r²SCAN run on potassium cadmium oxide K4CdO3 (space group Cc, no. 9) finished: effective mass of holes at an angle of 8° to [101] = 3.8 m_0, effective mass of holes at an angle of 9° to [10−1] = 14 m_0, effective hole mass parallel to b = 22 m_0
HSE06+SOC run on D022 Ga3Ta finished: intrinsic thermopower at 300 K with a scattering rate proportional to the density of states = 2 uV/K, intrinsic thermopower at 600 K with a scattering rate proportional to the density of states = -9 uV/K, intrinsic thermopower at 900 K with a scattering rate proportional to the density of states = -9 uV/K
HSE06 run on C12H16N2O5S (space group P-1, no. 2) finished: calculated E_gap = 4.6 eV
r2SCAN+rVV10 run on RbGeCl5 (space group Imm2, no. 44) finished: valence-band separation Ev1 − Ev2 = 0.14 eV